With r2SCAN meta-GGA, we obtain for monoclinic Tl2Cu2NpS4 in C2/m an E_above_hull of 0.0 meV per atom, a cohesion energy of 4.07 eV/atom, a ρ of 7.33 g/cm^3 and a ΔE_f with SOC of -0.908 eV/atom.

Calculations on Mn2NbGa in P4/mmm with r2SCAN meta-GGA yield a zz component of the Mn electric-field-gradient tensor in its principal axis system of -1.66 ×10²¹ V/m², a η_Q(Mn) of 0.00, a magnitude of the Mn quadrupole coupling constant of 13.2 MHz, a highest-frequency Mn NQR line of 3.97 MHz, a zz component of the Nb electric-field-gradient tensor in its principal axis system of 4.30 ×10²¹ V/m² and a η_Q(Nb) of 0.00.

With PET-MAD-S 1.6 (machine-learned potential), we obtain for tetragonal Zr5Li in P4/mmm a lowest optical phonon frequency at Γ (imaginary shown as negative) of 56.41 cm-1.

With r2SCAN+U, we obtain for Tl3WF6 in C2/m a VB effective density of states at room temperature of 1.6e+20 cm^-3, an E(VB) − E(VB−1) in the spin channel of the valence-band maximum of 0.11 eV and a magnitude of the VBM offset between spin channels of 2.29 eV.

Calculations on tetragonal PdCu2Zn in P4/mmm with r2SCAN meta-GGA yield a C11 of 212 GPa, a C12 of 138 GPa, a C13 of 132 GPa, a C33 of 214 GPa, a C44 of 92.6 GPa and a C66 of 90.3 GPa.

Calculations on hole carriers in monoclinic Sr2Ca3Sb4 in P2_1/c with r2SCAN + spin-orbit coupling (remark: The undoped crystal's own electrons and holes change the coefficient by 10 μV/K or more up to 10¹⁸ per cm³ at 300 K, up to 10²⁰ at 600 K and up to 10²⁰ at 900 K, and the second set's often at heavier doping and lower temperature too. Those values, of which some even have their sign reversed, hang on the gap, and on giving electrons and holes the same relaxation time. r2SCAN usually makes a gap too narrow. HSE06 gives these bands a gap of 0.52 eV) yield an absolute Seebeck coefficient S(T = 600 K) at doping level N = 1e+18 cm⁻³ of -80 uV/K, an absolute Seebeck coefficient S(T = 600 K) at doping level N = 1e+19 cm⁻³ of -2 uV/K, an absolute Seebeck coefficient S(T = 600 K) at doping level N = 1e+20 cm⁻³ of 214 uV/K and an absolute Seebeck coefficient S(T = 600 K) at doping level N = 1e+21 cm⁻³ of 95 uV/K.

With HSE06 hybrid DFT, we obtain for Fe2VAl in I4/mmm a theoretical band gap of 1.1 eV.

Calculations on MgRh4Si6 in I-42m with r2SCAN meta-GGA yield a color coordinate L* of 69, a CIELAB red-green coordinate a* of -1, a CIELAB yellow-blue coordinate b* of 0.00 and a C*_ab of 1.

With r2SCAN meta-GGA, we obtain for tetragonal ScTa4Fe5 in P4/mmm a magnetic moment per atom of 0.0 μ_B/atom.

Calculations on Sc2AsSe in Pmmn with r2SCAN meta-GGA (remark: without LO-TO splitting) yield a top zone-centre optical mode of 266 cm-1.

Calculations on CsScCl3 in P63/mmc with r2SCAN+rVV10 yield an enthalpy of formation of -2.4 eV/atom.

With r2SCAN+U, we obtain for monoclinic SrMo2O2(P2O7)2 in P2_1/c (at 300 kelvin) a lattice thermal conductivity along the a axis of 1.5 W/mK, a lattice thermal conductivity along [010] of 1.5 W/mK and a κ_lat (c axis) of 1.6 W/mK.